* Rh₃Zn₂As [P-3m1, trigonal]: PET-OMAD-S (machine-learned potential) unit cell volume 80.21 Å³, number of atoms in the cell 6
* YPu₃N₄ [Cmmm, orthorhombic]: r2SCAN meta-GGA volume of the unit cell (16 atoms) 242.1 Å³
* PdCrTiO₆ [P4₂nm, tetragonal]: r²SCAN+U unit cell volume 183.2 Å³, number of atoms in the cell 18
* CaFeOS [Cmc21]: DFT (PBEsol) conventional cell volume (Z = 4) 267.0 Å³, volume per atom 16.69 Å³
* La₂RhSn₄ [Amm2, orthorhombic]: DFT (PBEsol) cell volume (14 atoms) 363.8 Å³
* KAgN2S6 [R3m]: SOGGA cell volume (hexagonal axes) 591.0 Å³, number of formula units Z 3
* AgPO₂ [P4mm, tetragonal]: PBE+D3(BJ) volume of the unit cell (Z = 1) 48.73 Å³
* Na2O [Fm-3m]: DFT (PBEsol) unit cell volume (12 atoms) 169.3 Å³, volume per atom 14.11 Å³
* Mg₃Pd₂Ga [P4/mmm, tetragonal]: r2SCAN meta-GGA conventional cell volume 99.24 Å³, number of formula units Z 1
* BaV₄O₉ [P2/c, monoclinic]: r²SCAN+U unit cell volume (Z = 2) 336.6 Å³
* NpBC [Cmcm, orthorhombic]: r2SCAN meta-GGA unit cell volume (12 atoms) 150.6 Å³
* Mn₂CoSi [F-43m, cubic]: PET-OMat-S (machine-learned potential) cell volume V (Z = 4) 178.4 Å³
* C₁₂H₁₆Br₂N₂Na₂O₇S₂ [C2, monoclinic]: r²SCAN+rVV10 cell volume V (Z = 2) 942.6 Å³
* CaPtZn2 [P4/mmm]: BLYP volume of the conventional unit cell 77.84 Å³, number of formula units Z 1
* Y2Ag4Ga3Si [Amm2]: r2SCAN meta-GGA volume of the conventional unit cell 384.5 Å³, number of atoms in the cell 20
* NiGaP [F-43m, cubic]: MACE-MPA-0 (machine-learned potential) cell volume 171.8 Å³, number of formula units Z 4, volume per atom 14.32 Å³